## Li2ScTaS4 (space group P2/m), +1.5% uniaxial strain along [010]
GGA-PBE results
longest distance from Li to its first shell of neighbours: 2.641 Å
mean transverse strain: -0.308 %